Calculated properties

r2SCAN+rVV10 gives RhZrTe4 (space group P2/m) a cell volume of 322.2 Å³, a number of formula units Z of 2 and a volume per atom of 26.85 Å³.

r2SCAN predicts that NbHfC<sub>2</sub> (space group P-3m1) has a cell volume (Z = 1) of 49.97 Å³.

r2SCAN gives Al<sub>4</sub>GaSb<sub>5</sub> (space group I-4m2) a cell volume of 588.4 Å³, a number of formula units Z of 2 and a volume per atom of 29.42 Å³.

rVV10 gives HgF (space group I4/mmm) a cell volume of 152.0 Å³ and a number of atoms in the cell of 8.

r2SCAN gives Sn<sub>4</sub>Ga<sub>2</sub>Pd<sub>2</sub>SrBa (space group Amm2) a cell volume of 495.6 Å³, a number of atoms in the cell of 20 and a volume per atom of 24.78 Å³.

r2SCAN gives PbCs<sub>2</sub>Ge<sub>2</sub>Te<sub>4</sub> (space group C2/m) a cell volume (Z = 2) of 684.0 Å³ and a volume per atom of 38.00 Å³.

r2SCAN+rVV10 gives RbYTe2 (space group P63/mmc) a cell volume of 295.5 Å³ and a number of atoms in the cell of 8.

PBEsol gives Ti<sub>3</sub>Hf<sub>2</sub>SiCN<sub>3</sub> (space group Imm2) a cell volume (20 atoms) of 251.4 Å³.